Computed values

Formula; Space group; Theory; Result
YCo2GaO5; P63/mmc; r²SCAN; "unit-cell volume 219.4 Å³; number of atoms in the cell 18"
cubic TaGe; #216; LAK; "unit-cell volume (Z = 4) 206.1 Å³; volume per atom 25.76 Å³"
tetragonal TlAlPAs; #115; PET-MAD-S 1.6 (machine-learned potential); "unit-cell volume 200.8 Å³; number of atoms in the cell 8; volume per atom 25.10 Å³"
HfO2; P42/nmc; LDA; "unit-cell volume (Z = 2) 63.56 Å³; volume per atom 10.59 Å³"
orthorhombic Zr5Si2Te2; #64; r²SCAN; "unit-cell volume 755.6 Å³; number of formula units Z 4; volume per atom 20.99 Å³"
Na2AgIn3S6; C2/m; r²SCAN+D4; "unit-cell volume (Z = 2) 487.0 Å³; volume per atom 20.29 Å³"
AgCo(SeO3)2; P21/c; r²SCAN+U; unit-cell volume (Z = 2) 251.0 Å³
tetragonal Ni12SiAs3; #123; r²SCAN; "unit-cell volume 176.0 Å³; number of formula units Z 1"
tetragonal Ti2CuHg; #123; MACE-MPA-0 (machine-learned potential); unit-cell volume (4 atoms) 65.82 Å³
rhombohedral BiSbSeTe2; #160; PBE+D3(BJ); "unit-cell volume (hexagonal axes) 460.2 Å³; number of formula units Z 3; volume per atom 30.68 Å³"
bcc Co; -; PBE; "unit-cell volume (2 atoms) 22.07 Å³; volume per atom 11.04 Å³"
cubic LiAg7; #225; PBEsol; unit-cell volume (32 atoms) 531.0 Å³
hexagonal NiSe; -; r²SCAN+rVV10; unit-cell volume (Z = 2) 60.18 Å³
bcc Rb; -; r²SCAN+D4; "unit-cell volume 187.2 Å³; number of atoms in the cell 2"
rhombohedral SrIn2P2; #166; r²SCAN; "unit-cell volume (hexagonal axes, Z = 3) 396.8 Å³; volume per atom 26.46 Å³"
orthorhombic MoW2Pt6Cu3; #65; PBEsol; "unit-cell volume (Z = 2) 339.2 Å³; volume per atom 14.13 Å³"
NbS2Br2; P-1; r²SCAN+rVV10; "unit-cell volume 244.6 Å³; number of formula units Z 2"
Ni3Pd; Pmma; r²SCAN; "unit-cell volume 93.84 Å³; number of formula units Z 2"
monoclinic HfZrTi6Pd8In4Sb4; #5; r²SCAN; unit-cell volume (48 atoms) 962.6 Å³
PdAuSn8; C222; r²SCAN+rVV10; "unit-cell volume 486.7 Å³; number of atoms in the cell 20"
triclinic Sr2Mn7F18; #2; PBE+U; "unit-cell volume 389.3 Å³; number of formula units Z 1; volume per atom 14.42 Å³"
monoclinic SnSi3; #12; PBEsol; "unit-cell volume 369.1 Å³; number of formula units Z 4"
hexagonal ordered W0.75Mo0.25S2; #187; vdW-DF-cx; "unit-cell volume 212.0 Å³; number of atoms in the cell 12"
cubic Mn2TiGe; #225; r²SCAN+rVV10; "unit-cell volume 220.8 Å³; number of atoms in the cell 16"